{"compound": "Hf2RhAs", "space_group": "P21/m", "method": "DFT (r2SCAN)", "volume of the conventional unit cell [Å³]": 147.2, "number of atoms in the cell": 8, "volume per atom [Å³]": 18.40}
{"compound": "Sn7Zr10", "space_group": "P-31m", "method": "DFT (PBEsol)", "volume of the conventional unit cell (Z = 1) [Å³]": 373.5}
{"compound": "Pt2Ta5Ti", "space_group": "P-4m2", "method": "DFT (r2SCAN)", "volume of the conventional unit cell [Å³]": 135.7, "number of formula units Z": 1}
{"compound": "Sn7Ge", "space_group": "P-43m", "method": "DFT (PBEsol)", "volume of the conventional unit cell (8 atoms) [Å³]": 267.6}